First-principles data

DFT-PBEsol predicts that Co4AsP3S4 (Cm) has a cell volume V of 320.4 Å³, a number of atoms in the cell of 24 and a volume per atom of 13.35 Å³.